{"compound": "AlNaSi", "space_group": "P4/nmm", "method": "DFT (PBE)", "unit cell volume (6 atoms) [Å³]": 126.0}
{"compound": "O4RuSr", "space_group": "I4_1/a", "method": "DFT (r2SCAN)", "cell volume (Z = 4) [Å³]": 350.2}
{"compound": "BrIInRb", "space_group": "Pnma", "method": "HSE06+D3", "unit-cell volume [Å³]": 620.0, "number of atoms in the cell": 16}
{"compound": "Ag3Cd2PO6", "space_group": "C2/m", "method": "DFT (r2SCAN)", "cell volume V [Å³]": 320.5, "number of atoms in the cell": 24}
{"compound": "MgPbS2", "space_group": "R3m", "method": "vdW-DF-cx", "volume of the conventional unit cell (hexagonal axes, Z = 3) [Å³]": 344.0}
{"compound": "HgSe3SnZn", "space_group": "P3m1", "method": "DFT (PBEsol)", "cell volume (Z = 1) [Å³]": 133.5, "volume per atom [Å³]": 22.25}
{"compound": "ordered Ge0.5Sn0.5", "space_group": "Pmna", "method": "DFT (PBEsol)", "cell volume [Å³]": 227.8, "number of atoms in the cell": 8, "volume per atom [Å³]": 28.47}
{"compound": "AlBN2", "space_group": "P-4m2", "method": "PET-OMat-S (machine-learned potential)", "conventional cell volume (8 atoms) [Å³]": 65.10}
{"compound": "AsBa2BiLi2", "space_group": "P-6m2", "method": "DFT (r2SCAN)", "unit cell volume (Z = 1) [Å³]": 182.0}
{"compound": "Ge3O8Ti", "space_group": "Cmmm", "method": "MACE-MPA-0 (machine-learned potential)", "unit-cell volume (24 atoms) [Å³]": 238.4}
{"compound": "I5In3Sn", "space_group": "P2_12_12_1", "method": "r2SCAN+rVV10", "cell volume (36 atoms) [Å³]": 1341}
{"compound": "Cl2CuFr", "space_group": "Cmcm", "method": "r2SCAN+rVV10", "conventional cell volume [Å³]": 433.0, "number of atoms in the cell": 16, "volume per atom [Å³]": 27.06}
{"compound": "Cr2Ir3Pd2Rh9", "space_group": "Fmm2", "method": "DFT (PBEsol)", "unit-cell volume (Z = 4) [Å³]": 861.4, "volume per atom [Å³]": 13.46}
{"compound": "C5H10N2NiO8", "space_group": "P-1", "method": "BEEF-vdW", "cell volume [Å³]": 514.0, "number of atoms in the cell": 52, "volume per atom [Å³]": 9.885}
{"compound": "tetragonal lanthanum orthovanadate", "method": "PET-OMat-S (machine-learned potential)", "cell volume V (Z = 4) [Å³]": 374.6}
{"compound": "C1b MnNiSb", "method": "DFT (PBEsol)", "unit cell volume [Å³]": 196.9, "number of formula units Z": 4}